Simulation summary

Compound  Symmetry  Theory  Slope of ln(magnetic moment) vs. ln(volume)  Inverse volume compressibility [GPa]
Sn6Co7Ti4  R-3m, rhombohedral  r²SCAN  1.99  119